{"compound": "Hf4CaSr3O12", "space_group": "Pm", "system": "missing Sr atom, 1b position, fractional coordinates 0.5, 0.5, 0.44", "method": "r2SCAN with HSE06 band edges", "number of singly occupied orbitals in the +2 charge state": 0.00, "number of singly occupied orbitals in the +1 charge state": 1, "number of singly occupied orbitals in the 0 charge state": 0.00, "number of singly occupied orbitals in the -1 charge state": 1, "number of singly occupied orbitals in the -2 charge state": 0.00}
{"compound": "Al2O3 (aluminium oxide)", "space_group": "Pbcn", "system": "N on the O site, 8d: 0.15, 0.39, 0.4", "method": "r2SCAN with HSE06 band edges", "number of singly occupied orbitals in the +3 charge state": 0.00, "number of singly occupied orbitals in the +2 charge state": 1, "number of singly occupied orbitals in the +1 charge state": 0.00, "number of singly occupied orbitals in the 0 charge state": 1, "number of singly occupied orbitals in the -1 charge state": 0.00}
{"compound": "inverse spinel dizinc stannate", "space_group": "Imma", "system": "missing O atom, 8h position, fractional coordinates 0, 0.02, 0.23", "method": "r2SCAN with HSE06 band edges", "remark": "further charges may be stable", "number of singly occupied orbitals in the +2 charge state": 0.00, "number of singly occupied orbitals in the +1 charge state": 1, "number of singly occupied orbitals in the 0 charge state": 0.00}
{"compound": "ordered Ga1.75Al0.25O3", "space_group": "P-1", "system": "missing Ga atom, atomic position 2i: 0.09, 0.09, 0.7", "method": "r2SCAN with HSE06 band edges", "number of singly occupied orbitals in the -2 charge state": 1, "number of singly occupied orbitals in the -3 charge state": 0.00}